Computed values

cubic Au$_{2}$ZrGa (space group Fm$\bar{3}$m, #225) was studied in r²SCAN, where its volume-normalised absorption cross-section of a small spherical particle in water over 400–700 nm equals 18 μm²/μm³ and its volume-normalised absorption cross-section of a small spherical particle in water over 700–1350 nm equals 3.2 μm²/μm³.